r²SCAN gives Ir$_2$WAl (P4/mmm) an elastic stiffness constant C$_{11}$ of 606 GPa, an elastic stiffness constant C$_{12}$ of 130 GPa, an elastic stiffness constant C$_{13}$ of 198 GPa, an elastic stiffness constant C$_{33}$ of 467 GPa, an elastic stiffness constant C$_{44}$ of 208 GPa and an elastic stiffness constant C$_{66}$ of 143 GPa.
r²SCAN predicts that Ca$_2$ZnPtO$_6$ (P2$_1$/c) has an elastic stiffness constant C$_{46}$ of 2.3 GPa.
r²SCAN predicts that ordered Zr$_{0.5}$Ti$_{0.5}$Pd (P2$_1$/m) has an elastic stiffness constant C$_{44}$ of 60.5 GPa, an elastic stiffness constant C$_{55}$ of 54.1 GPa, an elastic stiffness constant C$_{66}$ of 41.8 GPa, an elastic stiffness constant C$_{15}$ of 21.3 GPa, an elastic stiffness constant C$_{25}$ of 13.3 GPa and an elastic stiffness constant C$_{35}$ of -32.1 GPa.
r2SCAN+rVV10 predicts that MgCdSe2 (P-4m2) has an elastic stiffness constant C$_{11}$ of 78.9 GPa, an elastic stiffness constant C$_{12}$ of 32.4 GPa, an elastic stiffness constant C$_{13}$ of 46.3 GPa, an elastic stiffness constant C$_{33}$ of 62.2 GPa, an elastic stiffness constant C$_{44}$ of 23.2 GPa and an elastic stiffness constant C$_{66}$ of 8.9 GPa.
r2SCAN+rVV10 gives ZrSeS$_2$ (P2$_1$/m) an elastic stiffness constant C$_{11}$ of 91.1 GPa, an elastic stiffness constant C$_{12}$ of 23.2 GPa, an elastic stiffness constant C$_{13}$ of 13.5 GPa, an elastic stiffness constant C$_{22}$ of 143 GPa, an elastic stiffness constant C$_{23}$ of 18.4 GPa and an elastic stiffness constant C$_{33}$ of 48.2 GPa.
r²SCAN gives K3BeF5 (I4/mcm) an elastic stiffness constant C$_{11}$ of 53.7 GPa, an elastic stiffness constant C$_{12}$ of 23.3 GPa, an elastic stiffness constant C$_{13}$ of 27.5 GPa, an elastic stiffness constant C$_{33}$ of 66.5 GPa, an elastic stiffness constant C$_{44}$ of 24.8 GPa and an elastic stiffness constant C$_{66}$ of 23.5 GPa.
r²SCAN gives Ca2B6O11 (P21/c) an elastic stiffness constant C$_{46}$ of 22.6 GPa.
r²SCAN predicts that CuCdGaS3 (Cm) has an elastic stiffness constant C$_{44}$ of 35.3 GPa, an elastic stiffness constant C$_{55}$ of 31.5 GPa, an elastic stiffness constant C$_{66}$ of 18.4 GPa, an elastic stiffness constant C$_{15}$ of -3.5 GPa, an elastic stiffness constant C$_{25}$ of -8.9 GPa and an elastic stiffness constant C$_{35}$ of 14.1 GPa.